First-principles data

Cmc21 Si2N2O(110)/Pbcn BiVO4(010) heterointerface by r2SCAN+rVV10 with HSE06 band edges -> VBM of Si2N2O relative to BiVO4 0.242 eV, CBM of Si2N2O relative to BiVO4 3.34 eV
NbMoIrPt (space group Pmmm, orthorhombic) by r2SCAN -> V_zz at the Nb nucleus -1.06 ×10²¹ V/m², magnitude of the Nb quadrupole coupling constant 8.22 MHz, highest NQR transition frequency for Nb 1.37 MHz
MgGa2Te4 (space group I-4) by r2SCAN+rVV10 shifted to the HSE06 gap -> zero-frequency electronic refractive index 2.79, high-frequency dielectric constant ε_∞ 7.80, RI at 589 nm 3.19, birefringence in the long-wavelength limit 0.019, Δn at 589 nm 0.054, direct absorption onset at α = 1 μm⁻¹ 2.46 eV
Ca2GeSiN4 (space group I-4, tetragonal), point defect H_i by HSE06 -> (+/-) transition level above the valence band 3.09 eV, (+/-) transition level below the conduction band 1.91 eV
Mg3ReH7 (space group P63/mmc) by r2SCAN -> bulk/shear modulus ratio 1.36, longitudinal speed of sound 5.68 km/s, transverse wave speed c_T 3.46 km/s, average elastic wave velocity v_m 3.82 km/s, Debye temperature 534 K, κ_L,min 1.5 W/m·K
Sr3V2Se7 (space group I4/mmm, tetragonal) by PBEsol+SOC -> density of electronic states g(E) within roughly 0.4 eV on either side of the Fermi level 0.591 states/eV per atom, highest spin moment of any atom 1.226 μ_B, maximum on-site orbital magnetic moment (absolute value) 0.022 μ_B
Sc2CoSn6 (space group Cmmm) by r2SCAN -> volume-normalized absorption cross section of a small nanosphere in water (400–700 nm) 12 μm²/μm³, volume-normalized absorption cross section of a small nanosphere in water (700–1350 nm) 4.9 μm²/μm³
Tl2Mn2ZrS4 (space group C2/m, monoclinic) by r2SCAN -> Mn spin moment magnitude (with SOC) 3.72 μ_B, Zr spin moment magnitude (with SOC) 0.48 μ_B
RuPdGa2 (space group Fm-3m) by r2SCAN -> per-atom electron population of the occupied Ru(4d) states 7.6, centre of gravity of the occupied Ru 4d states with respect to the Fermi energy -2.52 eV, per-atom electron population of the occupied Pd(4d) states 9.2, centre of gravity of the occupied Pd 4d states with respect to the Fermi energy -4.34 eV, per-atom electron population of the occupied Ga(4s) states 1.0, centre of gravity of the occupied Ga 4s states with respect to the Fermi energy -8.09 eV
Ba2GeO4 (space group P21/c, monoclinic), point defect O_i, at the allowed chemical potentials that minimize its formation energy by r2SCAN with HSE06 band edges -> defect formation energy at mid-gap 1.56 eV
Na2Ca3Cl8 (space group C2/m, monoclinic) by r2SCAN+rVV10 -> shear modulus G 5.7 GPa, Young modulus 15.3 GPa, Poisson's coefficient ν 0.35, crystal density 2.10 g/cm3, inverse volume compressibility 12.0 GPa, universal anisotropy 5.4
Sc4AgZn2Ga (space group R-3m, rhombohedral) by r2SCAN -> shear modulus G 45.4 GPa, Young modulus 116 GPa, Poisson's coefficient ν 0.27, crystal density 5.36 g/cm3, inverse volume compressibility 84.7 GPa, universal anisotropy 1.4
Cd2MnTe3 (space group P3m1, trigonal) by r2SCAN+rVV10 -> formation enthalpy -0.52 eV atom⁻¹
Nd4MgIr (space group F-43m) by r2SCAN -> average net Bader charge per Nd atom 0.76 e, average net Bader charge per Mg atom -0.67 e, average net Bader charge per Ir atom -2.34 e
LiNbRhTl (space group F-43m, cubic) by vdW-DF-C09 -> min. optical phonon freq. at Γ (imag. as negative) 155.7 cm^-1
RhPt14Sb (space group Cmmm, orthorhombic) by r2SCAN -> D(E_F) 1.05 per eV per atom
Ga5As3S3 (space group Pmm2, orthorhombic) by r2SCAN shifted to the HSE06 gap -> zero-frequency electronic refractive index 2.78, high-frequency dielectric constant ε_∞ 7.74, RI at 589 nm 3.10, birefringence in the long-wavelength limit 0.010, Δn at 589 nm 0.034, direct absorption onset at α = 1 μm⁻¹ 2.06 eV
FeRuIr (space group Imm2, orthorhombic) by r2SCAN -> per-atom electron population of the occupied Fe(3d) states 6.6, centre of gravity of the occupied Fe 3d states with respect to the Fermi energy -3.32 eV, per-atom electron population of the occupied Ru(4d) states 7.3, centre of gravity of the occupied Ru 4d states with respect to the Fermi energy -3.21 eV, per-atom electron population of the occupied Ir(5d) states 7.9, centre of gravity of the occupied Ir 5d states with respect to the Fermi energy -3.85 eV
SrPdH2 (space group R-3m), on the lattice of BaPdH2 by HSE06 -> calculated E_g (direct) 1.821 eV
Sr9CaSi6 (space group I4/m) by r2SCAN -> resistivity–mean free path product along the worst axis 678 ×10⁻¹⁶ Ω m²
CaICl (space group C2/m, monoclinic) by vdW-DF3-opt1 (remark: doubtful) -> hole effective mass (harmonic mean over directions) 0.967 m0
LaSc(BO3)2 (space group R-3) by r2SCAN -> Fröhlich electron-phonon coupling parameter for holes 5.76, ⟨ħω_LO⟩ 57 meV
K3Na3VBr8 (space group R-3m, rhombohedral) by r2SCAN+U+rVV10 -> V/N 30.9 A^3/atom
Pt2NiGa (space group P4/mmm) by r2SCAN -> d_NN(Pt–Ga) 2.66 Å, d_NN(Pt–Ni) 2.66 Å